{"formula": "AuCu3-type ScIn3", "sg": "Pm-3m", "xc": "PET-OMat-S (machine-learned potential)", "cell volume V (Z = 1) [Å³]": 94.08}
{"formula": "InBP2", "sg": "R3m", "xc": "PBEsol", "cell volume V (hexagonal axes, 12 atoms) [Å³]": 214.6}
{"formula": "V2O5", "sg": "I213", "xc": "r2SCAN", "cell volume V [Å³]": 812.3, "number of formula units Z": 4}
{"formula": "Na3InI2Cl4", "sg": "P-1", "xc": "PBEsol", "cell volume V (10 atoms) [Å³]": 290.7}
{"formula": "TiMoN2", "sg": "R-3m", "xc": "PBEsol", "cell volume V (hexagonal axes, 12 atoms) [Å³]": 114.7}
{"formula": "Pb3Sb3O11", "sg": "Pn-3", "xc": "r2SCAN", "cell volume V (68 atoms) [Å³]": 916.0}
{"formula": "TeO2", "sg": "Ima2", "xc": "HSE06", "cell volume V (24 atoms) [Å³]": 416.5, "volume per atom [Å³]": 17.36}
{"formula": "KF3", "sg": "Pnnm", "xc": "r2SCAN", "cell volume V (8 atoms) [Å³]": 136.1}
{"formula": "Mn3Ni2", "sg": "P4/mmm", "xc": "r2SCAN", "remark": "doubtful", "cell volume V (Z = 2) [Å³]": 129.3}
{"formula": "ZrTi3O8", "sg": "C222", "xc": "LDA+U", "cell volume V [Å³]": 289.6, "number of formula units Z": 2}
{"formula": "CaLa2SiO6", "sg": "Cmc21", "xc": "HSE06", "cell volume V (40 atoms) [Å³]": 606.8}
{"formula": "Y3ZnPO3F2", "sg": "P4/nmm", "xc": "r2SCAN", "cell volume V [Å³]": 290.4, "number of formula units Z": 2}